Simulation summary

Task: estimate the DFT (PBEsol) result for CoAg2Cu (space group P4/mmm).
Answer: isotropic aggregate VP 4.584 km s⁻¹, isotropic aggregate VS 2.193 km s⁻¹ and θD from the mean sound velocity 305.5 K

Task: estimate the DFT (PBEsol) result for rhombohedral Cu3AsSe3S (space group R3m).
Answer: isotropic aggregate VP 4.345 km s⁻¹, isotropic aggregate VS 1.972 km s⁻¹ and θD from the mean sound velocity 243.1 K

Q: What does PET-OMAD-S (machine-learned potential) give for monoclinic InGaB2As3Sb (space group Cm)?
A: The isotropic aggregate VP is 4.835 km s⁻¹, the isotropic aggregate VS is 2.687 km s⁻¹ and the θD from the mean sound velocity is 328.6 K.

Q: What does PET-OMat-S (machine-learned potential) give for cubic MgPtAs (space group F-43m)?
A: The isotropic aggregate VP is 3.736 km s⁻¹, the isotropic aggregate VS is 1.509 km s⁻¹ and the θD from the mean sound velocity is 190.1 K.

Q: What does DFT (PBEsol) give for WNb2C3 (space group Amm2)?
A: The isotropic aggregate VP is 7.227 km s⁻¹, the isotropic aggregate VS is 3.945 km s⁻¹ and the θD from the mean sound velocity is 589.5 K.

Q: What does r2SCAN meta-GGA give for AlIn2As3 (space group Cmc21)?
A: The isotropic aggregate VP is 4.617 km s⁻¹, the isotropic aggregate VS is 2.560 km s⁻¹ and the θD from the mean sound velocity is 285.1 K.

Task: estimate the PET-OMat-S (machine-learned potential) result for triclinic ordered InAl0.5Ga1.5NAs2 (space group P1).
Answer: isotropic aggregate VP 4.808 km s⁻¹, isotropic aggregate VS 2.679 km s⁻¹ and θD from the mean sound velocity 324.5 K

Q: What does PET-OMat-S (machine-learned potential) give for cubic Ba2CrNbO6 (space group Fm-3m) (remark: not the ground state)?
A: The isotropic aggregate VP is 6.634 km s⁻¹, the isotropic aggregate VS is 3.878 km s⁻¹ and the θD from the mean sound velocity is 535.6 K.